Computed values

Within r2SCAN+U, triclinic Nb₄VO₁₂ [P1, no. 1] is found to have a net magnetization of 0.06 μ_B/atom.
triclinic SrTi₄O₈ [P1̄, no. 2] was studied in r2SCAN+U, where its net magnetization equals 0.00 μ_B/atom.
trigonal CoAu₂SnIn [P3m1, no. 156] was studied in DFT (PBEsol), where its net magnetization equals 0.18 μ_B/atom.
monoclinic cerium orthovanadate [C2/m, no. 12] was studied in HSE06 hybrid DFT (remark: the magnetic order is undecided), where its net magnetization equals 0.17 μ_B/atom.
tetragonal Mg₄VO₅ [I4/m, no. 87] (spins parallel) was studied in WC+U, where its net magnetization equals 0.30 μ_B/atom.
monoclinic Ba₃RhPd [P2₁/m, no. 11] was studied in r2SCAN meta-GGA, where its net magnetization equals 0.07 μ_B/atom.
Within r2SCAN meta-GGA, orthorhombic CoNi₅Ga₂ [Pbam, no. 55] is found to have a net magnetization of 0.39 μ_B/atom.
Within r2SCAN meta-GGA, tetragonal MnCuPt₈ [P4/m, no. 83] (remark: not the ground state) is found to have a net magnetization of 0.53 μ_B/atom.
Within r2SCAN meta-GGA, tetragonal MgPtNbO₆ [P4₂nm, no. 102] is found to have a net magnetization of 0.11 μ_B/atom.
rhombohedral Mo₃Se₄ [R3̄, no. 148] was studied in r2SCAN+rVV10, where its net magnetization equals 0.00 μ_B/atom.
Within r2SCAN meta-GGA, AgPdF4 [C2/m] is found to have a net magnetization of 0.00 μ_B/atom.
Within r2SCAN meta-GGA, orthorhombic HoFeCo [Imma, no. 74] (remark: 4f moments left out) is found to have a net magnetization of 1.05 μ_B/atom.
Sr2Mg2As3 [C2/m] was studied in r2SCAN meta-GGA, where its net magnetization equals 0.00 μ_B/atom.
Within r2SCAN meta-GGA, cubic MgNi₂ [Fd3̄m, no. 227] is found to have a net magnetization of 0.19 μ_B/atom.
double perovskite Sr₂FeIrO₆ [P2₁/c, no. 14] was studied in r2SCAN+U, where its net magnetization equals 0.70 μ_B/atom.
Within r2SCAN+rVV10, rhombohedral YSbO₃ [R3̄, no. 148] is found to have a net magnetization of 0.00 μ_B/atom.
monoclinic LaCuS₃ [P2₁, no. 4] was studied in r2SCAN meta-GGA, where its net magnetization equals 0.00 μ_B/atom.
Within r2SCAN+rVV10, orthorhombic In₂Sn₃Sb₂ [Pnnm, no. 58] is found to have a net magnetization of 0.00 μ_B/atom.
tetragonal Pt₃Sb [I4/mmm, no. 139] was studied in r2SCAN meta-GGA, where its net magnetization equals 0.00 μ_B/atom.
Within r2SCAN meta-GGA, RbKF3 [Imma] is found to have a net magnetization of 0.20 μ_B/atom.
Within r2SCAN meta-GGA, tetragonal Ni₉GaGe₂ [I4/mmm, no. 139] (I4/mmm order with 67% unlike pairs) is found to have a net magnetization of 0.12 μ_B/atom.
trigonal CsRhTeO₆ [P312, no. 149] was studied in r2SCAN meta-GGA, where its net magnetization equals 0.00 μ_B/atom.
cubic dicalcium silicide was studied in r2SCAN meta-GGA, where its net magnetization equals 0.00 μ_B/atom.
AgGaCl4 [P-42c] was studied in r2SCAN+rVV10, where its net magnetization equals 0.00 μ_B/atom.
Within r2SCAN+U, triclinic NaPb₂VF₈ [P1̄, no. 2] is found to have a net magnetization of 0.00 μ_B/atom.
Within r2SCAN meta-GGA, orthorhombic TaW₃ [Immm, no. 71] is found to have a net magnetization of 0.00 μ_B/atom.
Within r2SCAN+U, tetragonal lanthanum manganite [P4/mbm, no. 127] is found to have a net magnetization of 0.80 μ_B/atom.
Within r2SCAN meta-GGA, trigonal Mn₂W₇ [P3̄m1, no. 164] is found to have a net magnetization of 0.46 μ_B/atom.
Within r2SCAN+rVV10, trigonal BaSrLaIn₅As₆ [P3m1, no. 156] is found to have a net magnetization of 0.00 μ_B/atom.
LiGd(CO3)2 [C2/c] was studied in r2SCAN meta-GGA, where its net magnetization equals 0.70 μ_B/atom.
Within r2SCAN+U, rhombohedral TlMn(PO₄)₂ [R3̄, no. 148] is found to have a net magnetization of 0.22 μ_B/atom.
monoclinic Y₃CuSi₃ [C2/m, no. 12] was studied in r2SCAN meta-GGA, where its net magnetization equals 0.00 μ_B/atom.